[r2SCAN+rVV10] NpCuFrSe3 (Cmcm): m_e* = 4.00 m0
[HSE06] CsBrCl2 (P63/mmc), +2% (0001) biaxial strain: m_e* = 1.50 m0
[PBEsol] Tl2MnSiTe4 (I-42m): m_e* = 0.38 m0
[r2SCAN] MoSI (F-43m): m_e* = 0.69 m0
[r2SCAN] Rb3AsF6 (R3): m_e* = 2.20 m0
[r2SCAN+SOC] Ca2AsI (P3m1), +3.38% [0001]/[1-100] shear strain (remark: doubtful): m_e* = 0.77 m0
[TASK] Cd2Mg2S3Se (P3m1): m_e* = 0.26 m0
[r2SCAN] NaGe (P21/c): m_e* = 0.31 m0
[r2SCAN+rVV10] PaSe2BrCl (P-1): m_e* = 2.80 m0
[r2SCAN+U] Mo9O26 (P2/c): m_e* = 0.37 m0
[r2SCAN+rVV10] Cs2NaSbBr6 (Fm-3m): m_e* = 0.46 m0
[rVV10] C15H10O2 (P-1) (remark: doubtful): m_e* = 3.36 m0
[r2SCAN] Mo2NdSbO9 (C2/c): m_e* = 3.20 m0
[HSE06] Ta2PbO6 (C2/m): m_e* = 0.96 m0
[r2SCAN+rVV10] AuCs4Br2Cl (P2/m): m_e* = 0.71 m0
[r2SCAN] Zr5SnN8 (F-43m): m_e* = 0.53 m0